DFT results

| Compound | Symmetry | Theory | Result |
|---|---|---|---|
| cubic Laves phase TaCo₂ | - | r2SCAN | cell volume V 308.4 Å³; number of atoms in the cell 24; volume per atom 12.85 Å³ |
| Pd₂CuSn | P4/mmm, No. 123 | vdW-DF3-opt1 | cell volume V 61.08 Å³; number of atoms in the cell 4 |
| Pt5InGe | P4/mmm | HSE06 | cell volume V 113.8 Å³; number of formula units Z 1 |
| Y₂Sc₂AlN₅ | R3m, No. 160 | PBEsol | cell volume V (hexagonal axes) 354.8 Å³; number of atoms in the cell 30 |
| strontium peroxide (SrO₂) | I4/mmm, No. 139 | PBEsol | cell volume V 81.58 Å³; number of atoms in the cell 6 |
| Mg₃ZnO₄ | Pmmm, No. 47 | PET-OMat-S+D3(BJ) (machine-learned potential) | cell volume V (8 atoms) 75.97 Å³; volume per atom 9.497 Å³ |
| Sr₄GeSi | R3̄m, No. 166 | LAK | cell volume V (hexagonal axes) 1359 Å³; number of formula units Z 6 |
| FeMo₃ | Fm3̄m, No. 225 | PBE | cell volume V 237.3 Å³; number of formula units Z 4 |
| MoAl₂ | Cmmm, No. 65 | r2SCAN | cell volume V (Z = 4) 180.1 Å³ |
| MgHgSe₂ | I4̄2d, No. 122 | r2SCAN | cell volume V 445.1 Å³; number of formula units Z 4 |
| Sr₃GeO | Pnma, No. 62 | r2SCAN+rVV10 | cell volume V (Z = 4) 508.4 Å³ |
| Ga₄Ge₃ | P4̄m2, No. 115 | r2SCAN | cell volume V (77 atoms) 1555 Å³ |